Calculated properties

Formula  Symmetry  Functional  Result
Sc4Zr2Al2SiC  I4/mmm  r²SCAN  volume of the unit cell (20 atoms) 419.9 Å³
In3Se4  C2/m  optB88-vdW  volume of the unit cell 366.1 Å³; number of formula units Z 2; volume per atom 26.15 Å³
Fe5O7  Cm  r²SCAN+U  unit cell volume 234.7 Å³; number of formula units Z 2
NbCd3  Pm-3m  PET-OMat-S (machine-learned potential)  cell volume (4 atoms) 80.37 Å³; volume per atom 20.09 Å³
TaTiMo2  C2/m  GGA-PBEsol  cell volume V (Z = 2) 127.3 Å³
LiSi3P3  Pbam  r²SCAN  cell volume V (28 atoms) 589.7 Å³
ordered SnS0.5Se1.5  Pc  PET-MAD-S 1.6+D3(BJ) (machine-learned potential)  unit-cell volume (12 atoms) 303.6 Å³
HgCd2ZnTe4  P-4m2  r²SCAN+rVV10  volume of the unit cell (8 atoms) 263.4 Å³
LaZnAl  Imma  r²SCAN  volume of the unit cell 258.7 Å³; number of formula units Z 4; volume per atom 21.56 Å³
K3HfS3  C2/m  r²SCAN+rVV10  volume of the conventional unit cell 831.9 Å³; number of formula units Z 4
Ga4NPAs2  R3m  PET-OMat-S (machine-learned potential)  unit cell volume (hexagonal axes) 478.1 Å³; number of formula units Z 3
TiMo2AlC2  P6_3/mmc  LDA  unit cell volume 140.4 Å³; number of atoms in the cell 12
BaSrO8  C2  HSE06  volume of the conventional unit cell 267.4 Å³; number of formula units Z 2
LiAg3Pd2H4  Amm2  r²SCAN  conventional cell volume (Z = 2) 224.3 Å³
Y3Fe4CmO12  Pm  r²SCAN+U  unit cell volume (20 atoms) 228.8 Å³
ordered Si0.5Ge0.5  I2_12_12_1  r²SCAN  unit cell volume 341.5 Å³; number of atoms in the cell 16